Computed values

Crystal	Symmetry	Theory	Result
LaAu4Ag	F-43m	PET-OMat-S (machine-learned potential)	unit cell volume 499.4 Å³; number of atoms in the cell 24; volume per atom 20.81 Å³
Sc2TiAlO	P4/mmm	DFT (r2SCAN)	volume of the conventional unit cell 79.50 Å³; number of formula units Z 1
Ga5P3Se3	Pmm2	HSEsol	volume of the unit cell (Z = 1) 240.3 Å³; volume per atom 21.84 Å³
CsCl-type IrGa	Pm-3m	DFT (r2SCAN)	conventional cell volume 27.79 Å³; number of atoms in the cell 2
WSe3O12	C2	MACE-MPA-0 (machine-learned potential)	conventional cell volume (32 atoms) 341.2 Å³; volume per atom 10.66 Å³
Rb2CeAg2Te4	C2/m	r2SCAN+rVV10	unit cell volume 598.1 Å³; number of atoms in the cell 18
SnPbO2	P4mm	r2SCAN+rVV10	unit cell volume 73.43 Å³; number of atoms in the cell 4
BiSbSe4	Cmmm	DFT (PBEsol)	cell volume (12 atoms) 357.0 Å³; volume per atom 29.75 Å³